- (010) Na2Ni(SO4)2·4H2O surface in P2_1/c, outermost layer O, subsurface O, S (out of SO), OH, O (out of SO), H, OH and Na: r2SCAN+U m_loc of the uppermost Ni sites 1.70 μB
- (100) YbNi4Cd surface in F-43m, outermost layer a half-occupied layer of Yb, subsurface 2 Ni: r²SCAN m_loc of the uppermost Yb sites 0.21 μB
- (110) CeSn3 surface in Pm-3m, outermost layer a half-occupied layer of CeSn, subsurface 2 Sn: r²SCAN m_loc of the uppermost Ce sites 1.09 μB
- (101) τ-manganese aluminum surface in P4/mmm, outermost layer MnAl, subsurface MnAl: r²SCAN m_loc of the uppermost Mn sites 3.71 μB
- ZnMnS2 in P3m1, (11-20) surface, ending in ZnMnS2 over ZnMnS2: r²SCAN m_loc of the uppermost Mn sites 4.09 μB
- (001) Ag2VF6 surface in P4_2/mnm, outermost layer Ag, subsurface 2 F: r2SCAN+U m_loc of the uppermost V sites 0.78 μB
- (010) Rb2LiVCl6 surface in C2/m, outermost layer 2 Cl, subsurface Rb2LiVCl2: r2SCAN+U m_loc of the uppermost V sites 1.73 μB
- (100) CoPd2Pt surface in P4mm, outermost layer a half-occupied layer of CoPd, subsurface PdPt: r²SCAN m_loc of the uppermost Co sites 2.25 μB, m_loc of the uppermost Pd sites 0.25 μB, m_loc of the uppermost Pt sites 0.36 μB
- eta carbide (Fe2C), (010)-oriented surface, outermost layer Fe, subsurface C: r²SCAN m_loc of the uppermost Fe sites 2.30 μB
- (110) wurtzite-stannite Cu2MnGeS4 surface, outermost layer MnS, subsurface CuS: r²SCAN m_loc of the uppermost Mn sites 4.12 μB
- (110) CaVO3 surface in P-1, outermost layer O, subsurface O and Ca: r2SCAN+U m_loc of the uppermost V sites 0.73 μB
- Nd4Ni3O8 in I4/mmm, (105) surface, ending in half a plane of Nd2O over Ni: r2SCAN+U (remark: 4f moments left out) m_loc of the uppermost Ni sites 0.89 μB
- UCu4Ag in F-43m, (100) surface, ending in half a plane of Ag over 2 Cu: r²SCAN m_loc of the uppermost U sites 2.45 μB
- (011) AgAuF5 surface in P-1, outermost layer F, subsurface F and AgAuF: r²SCAN m_loc of the uppermost Ag sites 0.39 μB
- (010) CaAg2IrF8 surface in P2/m, outermost layer a half-occupied layer of CaF2, subsurface Ag: r²SCAN m_loc of the uppermost Ir sites 0.42 μB
- (10-1) Ag2NiRhF8 surface in P2/m, outermost layer 2 F, subsurface 2 F and Ag2NiRh: r²SCAN m_loc of the uppermost Ni sites 1.53 μB
- (100) LaCo2AsN surface in Cmcm, outermost layer LaCo2AsN, subsurface LaCo2AsN: r²SCAN m_loc of the uppermost Co sites 1.36 μB
- (100) MnPtS4 surface in C2/m, outermost layer 2 S, subsurface MnPt: r2SCAN+rVV10 m_loc of the uppermost Mn sites 3.04 μB
- UTcC2 in Pnma, (001) surface, ending in C over U: r²SCAN m_loc of the uppermost U sites 1.37 μB
- Ca2CuO3 in Immm, (101) surface, ending in Ca over O: r²SCAN m_loc of the uppermost Cu sites 0.51 μB
- (001) Y2Fe2Si2C surface in C2/m, outermost layer YSi, subsurface Fe: r²SCAN m_loc of the uppermost Fe sites 1.50 μB
- (10-10) HfMnSb2 surface in P-3m1, outermost layer Sb, subsurface HfMn: r²SCAN m_loc of the uppermost Mn sites 4.15 μB
- (0001) Mn2InCr3Se8 surface in R-3m, outermost layer a half-occupied layer of In, subsurface Mn: r²SCAN m_loc of the uppermost Mn sites 4.11 μB, m_loc of the uppermost Cr sites 3.01 μB
- (101) VCoSi surface in Pnma, outermost layer VSi, subsurface V: r²SCAN m_loc of the uppermost V sites 1.49 μB